Calculated properties

PbHgBe2Te4 (space group P3m1) by DFT-LDA (remark: doubtful: it includes the strain energy of another functional's geometry) => formation energy -0.13 eV/atom